{"compound": "Co2CuNi", "space_group": "Pmm2, No. 25", "method": "DFT (PBEsol)", "cell volume [Å³]": 42.50, "number of atoms in the cell": 4}
{"compound": "Au8Br8Cs8I15Mn", "space_group": "P1, No. 1", "method": "HSEsol", "cell volume [Å³]": 1551, "number of atoms in the cell": 40, "volume per atom [Å³]": 38.77}
{"compound": "PtS2", "space_group": "Pnnm, No. 58", "method": "PET-OMat-S (machine-learned potential)", "cell volume (6 atoms) [Å³]": 109.0}
{"compound": "Fe3Si", "space_group": "Fm-3m, No. 225", "method": "HSE06 hybrid DFT", "cell volume (16 atoms) [Å³]": 196.2}
{"compound": "Ge3Ni2Pd2Si", "space_group": "Pm, No. 6", "method": "PET-OMat-S (machine-learned potential)", "cell volume (8 atoms) [Å³]": 118.5}
{"compound": "F6KRbZr", "space_group": "P312, No. 149", "method": "DFT-LDA", "remark": "doubtful: it relaxed to a cell whose proportions differ from the given one's by over 8%", "cell volume [Å³]": 160.0, "number of atoms in the cell": 9}
{"compound": "L21 MnNi2Si", "method": "PET-OMat-S (machine-learned potential)", "cell volume (16 atoms) [Å³]": 183.4}
{"compound": "GaAlO3", "space_group": "R-3", "method": "SevenNet-0 (machine-learned potential)", "cell volume (hexagonal axes, 30 atoms) [Å³]": 282.6}
{"compound": "CdHo4Ni", "space_group": "F-43m, No. 216", "method": "DFT (PBE)", "cell volume [Å³]": 2416, "number of atoms in the cell": 96}
{"compound": "HfN2Ti", "space_group": "P4/mmm, No. 123", "method": "r2SCAN meta-GGA", "cell volume [Å³]": 42.54, "number of formula units Z": 1, "volume per atom [Å³]": 10.64}
{"compound": "F12HIr2Na5", "space_group": "P1, No. 1", "method": "r2SCAN meta-GGA", "cell volume [Å³]": 253.0, "number of atoms in the cell": 20}
{"compound": "CInLa2Ni", "space_group": "P4/mmm, No. 123", "method": "PET-OMat-S (machine-learned potential)", "cell volume [Å³]": 112.8, "number of formula units Z": 1}
{"compound": "Ag4Ga3O32S8Sc", "space_group": "C2/m, No. 12", "method": "r2SCANh", "cell volume (96 atoms) [Å³]": 1211, "volume per atom [Å³]": 12.61}
{"compound": "SrLuAgSe3", "space_group": "Cmcm", "method": "r2SCAN meta-GGA", "cell volume (24 atoms) [Å³]": 602.3, "volume per atom [Å³]": 25.10}
{"compound": "C6Si2Ti9", "space_group": "P-31m, No. 162", "method": "r2SCAN meta-GGA", "cell volume [Å³]": 213.5, "number of atoms in the cell": 17}
{"compound": "Mg4GaPb", "space_group": "R-3m", "method": "r2SCAN meta-GGA", "cell volume (hexagonal axes) [Å³]": 438.8, "number of atoms in the cell": 18}
{"compound": "LaNbO6Ra2", "space_group": "C2/m, No. 12", "method": "HSE06 hybrid DFT", "cell volume [Å³]": 331.8, "number of atoms in the cell": 20, "volume per atom [Å³]": 16.59}
{"compound": "ClNa", "method": "DFT (PBEsol)", "cell volume [Å³]": 176.6, "number of formula units Z": 4}
{"compound": "Cr5W2", "space_group": "I4/mmm, No. 139", "method": "r2SCAN meta-GGA", "cell volume [Å³]": 178.0, "number of atoms in the cell": 14, "volume per atom [Å³]": 12.72}
{"compound": "Sc3ZnS", "space_group": "Cmcm", "method": "HSE06 hybrid DFT", "cell volume [Å³]": 402.0, "number of atoms in the cell": 20}
{"compound": "Ba3Ni2O9Ta", "space_group": "Cm, No. 8", "method": "r2SCAN+U", "cell volume (Z = 2) [Å³]": 410.1, "volume per atom [Å³]": 13.67}
{"compound": "Hf8Co4Sn3Sb", "space_group": "Cm", "method": "r2SCAN+rVV10", "cell volume (Z = 2) [Å³]": 613.2}
{"compound": "Ag3Cu3AlSn", "space_group": "Pm", "method": "MACE-MPA-0 (machine-learned potential)", "cell volume [Å³]": 128.1, "number of atoms in the cell": 8}
{"compound": "PdV7", "space_group": "I4/mmm, No. 139", "method": "r2SCAN meta-GGA", "cell volume (Z = 2) [Å³]": 214.4}